Task: estimate the r²SCAN result for Ta7Mo5 (Cmmm).
Answer: volume of the conventional unit cell (Z = 2) 405.8 Å³

Task: estimate the r²SCAN result for monoclinic Li2CuNpS4 (P2/m, monoclinic).
Answer: volume of the conventional unit cell 147.2 Å³ and number of formula units Z 1

Task: estimate the GGA-PBEsol result for orthorhombic Hf2P3 (Cmcm, orthorhombic).
Answer: volume of the conventional unit cell 341.0 Å³ and number of atoms in the cell 20

Task: estimate the r2SCAN+rVV10 result for triclinic C14H11Br2Cu2N5 (P-1, triclinic).
Answer: volume of the conventional unit cell 729.0 Å³ and number of formula units Z 2

Task: estimate the r²SCAN result for orthorhombic LiAlSeBr2 (C222, orthorhombic).
Answer: volume of the conventional unit cell (20 atoms) 576.0 Å³ and volume per atom 28.80 Å³

Q: What does r²SCAN give for tetragonal TaAs (I41md, tetragonal)?
A: The volume of the conventional unit cell (8 atoms) is 139.4 Å³.

Task: estimate the GGA-PBEsol result for Ti4Ag3 (I4/mmm).
Answer: volume of the conventional unit cell (14 atoms) 232.1 Å³

Q: What does r²SCAN give for Fe2Se3 (R-3c)?
A: The volume of the conventional unit cell (hexagonal axes) is 485.5 Å³ and the number of formula units Z is 6.

Q: What does GGA-PBE give for Ga8As5Sb3 (Cm)?
A: The volume of the conventional unit cell is 834.0 Å³ and the number of atoms in the cell is 32.

Task: estimate the PET-MAD-S 1.6 (machine-learned potential) result for trigonal GeSi2 (P3m1, trigonal).
Answer: volume of the conventional unit cell (6 atoms) 125.8 Å³ and volume per atom 20.97 Å³

Q: What does rev-vdW-DF2 give for monoclinic KZrO3 (C2/m, monoclinic)?
A: The volume of the conventional unit cell (20 atoms) is 290.7 Å³.

Q: What does GGA-PBEsol give for rhombohedral In6O (R-3m, rhombohedral)?
A: The volume of the conventional unit cell (hexagonal axes, Z = 6) is 1278 Å³.